CaCoNiSi2 (I-4m2), on the lattice of CaCoNiGe2 by HSE06 hybrid DFT → magnetic moment 0.24 μ_B/atom
K₁₅NaZn₈Ge₈O₃₁(O₂) (P1) by derived from HSE06, and from the study of self-trapping (r2SCAN, with the carrier's self-interaction removed), with any spin-orbit correction → calculated Eg (incl. any SOC shift) − STH level depth 1.64 eV
V5RhPt4 (P4/mmm), (101) surface, 10.6 Å film by AM05 → DOS within ~0.2 eV of EF 1.054 states/eV per atom
cobalt gallium germanide (Co₄GaGe₃) (R3), (112̄0) surface by r2SCAN meta-GGA → specific surface energy 1.40 J/m^2
ordered PdGe₀.₇₅Si₀.₂₅ (Pm) by r2SCAN meta-GGA → absorption cross section per unit volume of a small sphere in water from 400 to 700 nm 14 μm²/μm³, absorption cross section per unit volume of a small sphere in water from 700 to 1350 nm 6.2 μm²/μm³
La2PdZn (P21/m) by r2SCAN meta-GGA → Pd-site Vzz 9.38 ×10²¹ V/m², Pd-site field-gradient asymmetry parameter 0.90, absolute value of the nuclear quadrupole coupling constant of palladium 150 MHz, highest zero-field quadrupole resonance frequency of the Pd nuclei 40.2 MHz, Zn-site Vzz 4.24 ×10²¹ V/m², Zn-site field-gradient asymmetry parameter 0.28
Na₃PuO₄(OH)₂ (Fdd2) by r2SCAN+U → heat of formation -1.94 eV atom⁻¹
barium palladium germanide (Ba₄Pd₃Ge) (Pmm2) by r2SCAN meta-GGA → Re εr at 633 nm wavelength 5.6, imaginary dielectric function ε2(633 nm) 12